Computed values

| crystal | symmetry | method | remark | result |
|---|---|---|---|---|
| Na<sub>24</sub>Er<sub>7</sub>ScBr<sub>48</sub> | P-1, #2 | r2SCAN+rVV10 | - | unit-cell volume (80 atoms) 2253 Å³; volume per atom 28.16 Å³ |
| ordered HgSi<sub>0.25</sub>Ge<sub>0.75</sub> | Pmm2, #25 | r2SCAN meta-GGA | - | unit cell volume (8 atoms) 216.9 Å³; volume per atom 27.11 Å³ |
| TiPt2CoGe2 | P-6m2 | HSE06 hybrid DFT | doubtful | cell volume V (Z = 1) 89.23 Å³ |
| ZnCdSe<sub>2</sub> | Cmmm, #65 | WC | - | volume of the conventional unit cell 435.6 Å³; number of formula units Z 4; volume per atom 27.23 Å³ |
| ordered Al<sub>2</sub>Sn<sub>0.5</sub>Si<sub>0.5</sub>Se | I-4, #82 | DFT-LDA | - | unit-cell volume 392.4 Å³; number of atoms in the cell 16 |
| Pb<sub>4</sub>ZnTeSe<sub>4</sub> | I4/m, #87 | GFN1-xTB (tight binding) | - | unit-cell volume (20 atoms) 530.9 Å³ |
| Na<sub>2</sub>ZnSnO<sub>4</sub> | P-1, #2 | DFT (PBEsol) | - | volume of the unit cell 275.9 Å³; number of formula units Z 3; volume per atom 11.50 Å³ |
| ZrMo<sub>2</sub>C | P6<sub>3</sub>/mmc, #194 | DFT (PBEsol) | - | conventional cell volume 117.7 Å³; number of atoms in the cell 8 |
| Ga<sub>5</sub>C<sub>4</sub> | P-1, #2 | r2SCAN meta-GGA | - | unit-cell volume 574.9 Å³; number of atoms in the cell 36 |
| Hf<sub>2</sub>Zr<sub>2</sub>CN<sub>3</sub> | P4/mmm, #123 | SevenNet-0 (machine-learned potential) | - | unit cell volume 97.73 Å³; number of formula units Z 1; volume per atom 12.22 Å³ |
| Cu<sub>2</sub>ZrRuO<sub>6</sub> | Pmn2<sub>1</sub>, #31 | r2SCAN meta-GGA | - | volume of the unit cell (40 atoms) 436.0 Å³ |
| NbRu | Cmmm | r2SCAN meta-GGA | - | volume of the conventional unit cell 126.2 Å³; number of formula units Z 4; volume per atom 15.77 Å³ |